First-principles data

According to HSE06, AsTeAt (space group P3m1) has a calculated monolayer bandgap E_g of 1.46 eV. At the r2SCAN+rVV10 level, USnSe4 (space group C2/m) shows a calculated monolayer bandgap E_g of 0.00 eV. According to r2SCAN+rVV10, U(BH4)4 (space group Cmcm) has a calculated monolayer bandgap E_g of 0.98 eV and a calculated monolayer bandgap with SOC of 0.89 eV. At the HSE06 level, Bi1 Br6 Sc1 (space group C2) shows a calculated monolayer bandgap E_g of 4.34 eV. At the HSE06 level, Ag2 Cl6 Hf1 (space group P-31m) shows a calculated monolayer bandgap E_g of 4.11 eV.